## Nb₂O₁₄S₃ (Pna2₁, No. 33), fluorine replacing oxygen, 4a position (0.12, 0.65, 0.23), optimal growth conditions for forming this defect
r2SCAN with HSE06 band edges results
defect formation energy of the +1 charge state for E_F at the valence band edge: -2.67 eV
defect formation energy of the 0 charge state for E_F at the valence band edge: 0.77 eV